r2SCAN predicts that ScLa<sub>2</sub>Ca [P4/mmm] has a net moment of 0.14 μB per atom. r2SCAN predicts that Ba<sub>2</sub>AgB<sub>2</sub>O<sub>6</sub> [C2/m] has a net moment of 0.00 μB per atom. r2SCAN predicts that NiTaB<sub>2</sub> [Pnma] has a net moment of 0.00 μB per atom. r²SCAN+rVV10 predicts that Cd<sub>3</sub>ClF<sub>5</sub> [R-3m] has a net moment of 0.00 μB per atom. r2SCAN gives C14 Co<sub>2</sub>Nb a net moment of 1.27 μB per atom. r²SCAN+rVV10 predicts that Ir<sub>8</sub>Sr<sub>3</sub>NaKSi<sub>8</sub> [P4/nmm] has a net moment of 0.00 μB per atom. r²SCAN+rVV10 gives Sc<sub>2</sub>BaTe<sub>4</sub> [Pnma] a net moment of 0.00 μB per atom. r2SCAN predicts that MoCuF<sub>6</sub> [P-3] (remark: doubtful) has a net moment of 0.17 μB per atom. r2SCAN predicts that manganese ditelluride [Pnnm] has a net moment of 0.00 μB per atom. r2SCAN gives BaZrSnO5 [R-3m] a net moment of 0.00 μB per atom. r²SCAN+U+rVV10 gives Fe<sub>2</sub>NaBr<sub>6</sub> [C2] a net moment of 0.00 μB per atom. HSEsol gives magnetite (Fe3O4) [Fd-3m] a net moment of 0.57 μB per atom. Experiment gives it a saturation moment per atom of 0.586 μB (approximate). r²SCAN+rVV10 predicts that CdGdCsSe<sub>3</sub> [Cmcm] has a net moment of 0.00 μB per atom. r2SCAN predicts that CoFe<sub>8</sub> [I4/mmm] has a net moment of 2.56 μB per atom. r2SCAN predicts that Pu<sub>3</sub>BaRb<sub>2</sub>O<sub>12</sub> [R-3m] has a net moment of 0.00 μB per atom. r²SCAN+U predicts that TaCoNaO<sub>4</sub> [P3] has a net moment of 0.00 μB per atom.